Simulation summary

rhombohedral ordered Sn0.125Ge0.75Si0.125 (R3m) was studied in LDA, where its unit cell volume (hexagonal axes, 24 atoms) equals 568.0 Å³.
Within PBEsol, FrCs2ScF6 (I4/m) is found to have a unit cell volume of 439.7 Å³ and a number of atoms in the cell of 20.
Within HSE06, trigonal Cu3YP2 (P-3m1) is found to have a unit cell volume (Z = 1) of 90.50 Å³.
CuNiAl3 (Cmcm) was studied in PBEsol, where its unit cell volume equals 263.4 Å³ and its number of atoms in the cell equals 20.
trigonal ordered WS0.75Se1.25 (P3m1) was studied in r2SCAN+D3(BJ), where its unit cell volume equals 234.4 Å³ and its number of atoms in the cell equals 12.
Within PBEsol, Ti2RhNiAg2Al2 (Fmm2) is found to have a unit cell volume of 948.6 Å³ and a number of formula units Z of 8.
tetragonal lanthanum copper oxysulfide (P4/nmm) was studied in BEEF-vdW, where its unit cell volume (8 atoms) equals 139.1 Å³.
trigonal YGaN2 (P-3m1) was studied in rev-vdW-DF2, where its unit cell volume (Z = 2) equals 115.5 Å³.
La6Al2NO (Fm-3m) was studied in MACE-MPA-0 (machine-learned potential), where its unit cell volume (Z = 4) equals 1031 Å³.
Within r2SCAN, tetragonal Sn2In2K (I4/mmm) is found to have a unit cell volume (Z = 2) of 313.3 Å³ and a volume per atom of 31.33 Å³.
Within optB88-vdW, monoclinic Y2B2O4SeS (Cm) is found to have a unit cell volume of 377.3 Å³ and a number of formula units Z of 2.
Within r2SCAN-L, cubic Cd2Cu (Fm-3m) is found to have a unit cell volume of 247.1 Å³ and a number of atoms in the cell of 12.